r²SCAN with HSE06 band edges predicts that a Sr substitutional on Ag in AgCuIn2S4 (space group I-42m, No. 121) (growth conditions most conducive to defect formation) has a ΔEf(q = +1) with the Fermi energy at the VBM of 0.65 eV and a ΔEf(q = 0) with the Fermi energy at the VBM of 1.72 eV.

r²SCAN predicts that Co2MgAl (space group I4/mmm) has a compression modulus of 152 GPa.

r²SCAN gives Ti4SnGeN2 (space group P-6m2, No. 187) an ε″ (interband, 3 eV) of 12 and an ε″ (interband, 5 eV) of 9.3.

r²SCAN gives K4ScNp3O12 (space group Im-3m) a m*_DOS (electrons) of 4.5 m0, an effective density of states in the conduction band at 300 K of 2.4e+20 cm^-3, a separation between the lowest conduction band and the next one of the same spin of 0.00 eV, an effective mass of holes of 6.7 m0, a density of states effective mass of holes of 5.1 m0 and an effective density of states in the valence band at 300 K of 2.9e+20 cm^-3.

r²SCAN predicts that Sr3Pd3Ga2 (space group Cmcm, No. 63) has a plasma frequency of 3.00 eV, a root mean square (RMS) electron velocity on the Fermi surface of 4.19 ×10⁵ m/s, a ρ0 × λ of 25.0 ×10⁻¹⁶ Ω m², a minimum plasma energy ħω_p of 1.91 eV, a max. plasma freq. of 3.64 eV and a ρλ along the most favorable axis of 19.6 ×10⁻¹⁶ Ω m².

r²SCAN+U+rVV10 predicts that MnInBr3 (space group Pnma) has a volume per atom of 28.3 Å³/atom.

r²SCAN predicts that Ni2SeS (space group Cmm2, No. 35) (300 K) has a cutoff frequency for 50% of the phonon heat transport of 38 cm^-1 and a cutoff frequency for 90% of the phonon heat transport of 69 cm^-1.

r²SCAN predicts that Mg3NiPd2In3 (space group P-62m, No. 189) has an absorption cross section per particle volume (C_abs/V) for a small sphere immersed in water, 400 to 700 nm of 18 μm²/μm³ and an absorption cross section per particle volume (C_abs/V) for a small sphere immersed in water, 700 to 1350 nm of 3.6 μm²/μm³.

GGA-PBEsol predicts that the YbCuAs2 (100) surface (space group P4/nmm, No. 129) (d_slab = 7.8 Å) has a D(E) averaged from about 0.2 eV below to about 0.2 eV above EF of 1.483 states/eV per atom.

HSE gives PbZnTe2 (space group P-4m2, No. 115) (with the lattice vectors of HgZnTe2) a wavenumber of the lowest-lying optical phonon at the Brillouin zone centre (negative if imaginary) of -49.01 cm^-1.

MS0 gives the Pb4S3Se (001) surface (space group Pmmn, No. 59) (d_slab = 16.8 Å) (remark: doubtful: it includes the strain energy of another functional's geometry) a surface formation energy of 0.32 J m⁻².

r²SCAN+rVV10 gives cesium sodium gadolinium chloride double perovskite an electric field gradient Vzz at Cs of 0.00 ×10²¹ V/m², an electric field gradient Vzz at Na of 0.00 ×10²¹ V/m², an electric field gradient Vzz at Gd of 0.00 ×10²¹ V/m², an electric field gradient Vzz at Cl of 2.73 ×10²¹ V/m², a chlorine electric field gradient (EFG) asymmetry parameter of 0.00 and an abs(CQ) for Cl of 5.39 MHz.

GGA-PBEsol gives NaBeP (space group P4/nmm, No. 129) a volume per atom of 15.5 Å³/atom.

HSE06 with spin–orbit coupling gives In0.5Al0.5P/Ge on GaAs(110) a valence band offset ΔEv (positive if lower in Ge) of -1.332 eV, a calculated Eg(In0.5Al0.5P) of 2.168 eV and a calculated Eg(Ge) of 0.711 eV.

r²SCAN predicts that CaIrSn (space group Pnma, No. 62) (remark: metallic, and in good metals electrons carry most of the heat) has a ratio of bulk modulus to shear modulus of 3.04, a longitudinal sound velocity of 3.98 km/s, a transverse wave speed cT of 1.90 km/s, a mean sound speed of 2.14 km/s, a ΘD of 228 K and a κL,min of 0.56 W/m·K.

r²SCAN gives Na2LiAu3C6 (space group R32) a harmonic average of the effective mass of holes over crystal directions of 0.852 m0 and a maximum phonon frequency at Γ (simulation cell) of 2027 cm^-1.

GGA-PBEsol predicts that BaHfP2O8 (space group C2/m, No. 12) (uniaxially strained by +1.5% along [001], zero transverse strain) has a strain energy per atom of 1.132 meV/atom and a σ (uniaxial, tension positive) of 1.608 GPa.

r²SCAN gives MgB4 (magnesium tetraboride) (space group Pnma, No. 62) a m*_DOS (electrons) of 1.7 m0, an effective density of states in the conduction band at 300 K of 5.8e+19 cm^-3, an energy distance from the lowest conduction band to the next of 0.00 eV, an effective mass of holes of 0.27 m0, a density of states effective mass of holes of 0.38 m0 and an effective density of states in the valence band at 300 K of 5.9e+18 cm^-3.

r²SCAN+rVV10 shifted to the HSE06 gap predicts that KNbOBr2Cl2 (space group C2, No. 5) has a n(0) of 2.02, an electronic contribution to the dielectric constant of 4.09, a RI at 589 nm of 2.13, a long-wavelength refractive-index anisotropy of 0.211, a Δn(589 nm) of 0.296 and an Abbe number of 11.

r²SCAN gives Zr6Zn5Ga (space group Immm) a calculated E_gap of 0.00 eV.

BEEF-vdW gives Rh3Co13 (space group Cmm2, No. 35) a D(E) averaged from about 0.4 eV below to about 0.4 eV above EF of 1.067 states/eV per atom, a spin polarisation in the vicinity of the Fermi level of -36.31 % and a maximum site-projected spin moment of 1.680 μ_B.

r²SCAN predicts that Y2Ru3IrGe4 (space group P-4m2, No. 115) has a compression modulus of 151 GPa.

HSE gives Ca3LuTi4O12 (space group Pm) a largest sphere-integrated Ti moment magnitude of 0.19 μ_B.

r²SCAN gives HfNbV4 (space group F-43m, No. 216) a volume per atom of 15.6 Å³/atom.

r²SCAN predicts that CaCuGa (space group Imm2, No. 44) has a stiffness coefficient c44 of 32.4 GPa, a stiffness coefficient c55 of 38.5 GPa and a stiffness coefficient c66 of 24.7 GPa.

r²SCAN+U predicts that CuNi2(PO4)2 (space group P-1, No. 2) has an effective electron mass along a direction 12° from [010] of 5.7 m0 and a me* (13° from a*) of 13 m0.

r²SCAN gives Pd4CuInP (space group P4/mmm, No. 123) an average volume of palladium atoms by Bader partitioning of 16.5 Å^3, an average volume of copper atoms by Bader partitioning of 12.6 Å^3, an average volume of indium atoms by Bader partitioning of 15.2 Å^3 and an average volume of phosphorus atoms by Bader partitioning of 12.8 Å^3.

r²SCAN predicts that MgAuZn2 (space group Pmmn, No. 59) has an absorption cross section per particle volume (C_abs/V) for a small sphere immersed in water, 400 to 700 nm of 9.7 μm²/μm³ and an absorption cross section per particle volume (C_abs/V) for a small sphere immersed in water, 700 to 1350 nm of 3.7 μm²/μm³.

r²SCAN gives TiWB3 (space group Cmcm, No. 63) a formation energy of -0.82 eV per atom.

r²SCAN gives Sc2Nb2C3 (space group C2/m, No. 12) an average interband ε₂ between 800 and 2500 nm of 23.

r²SCAN+rVV10 gives CsKNa2Se2 (space group P4mm) an abs(CQ) for K of 0.855 MHz, a highest ν_NQR(K) of 0.427 MHz, an electric field gradient Vzz at Na of 0.22 ×10²¹ V/m², a sodium electric field gradient (EFG) asymmetry parameter of 0.52, an abs(CQ) for Na of 0.546 MHz and a highest ν_NQR(Na) of 0.285 MHz.

r²SCAN+rVV10 gives CsKPdTe2 (space group Imm2, No. 44) an average volume of cesium atoms by Bader partitioning of 37.0 Å^3, an average volume of potassium atoms by Bader partitioning of 24.8 Å^3, an average volume of palladium atoms by Bader partitioning of 25.7 Å^3 and an average volume of tellurium atoms by Bader partitioning of 44.5 Å^3.